Calculated properties

* Sc2Ir2Ga3Al in Cm: DFT-r2SCAN bandgap calculated with spin–orbit coupling (SOC) 0.00 eV
* MgCdZn2Te4 in I-42m: r2SCAN + spin-orbit coupling Seebeck coefficient S of the undoped material at 900 K -555 uV/K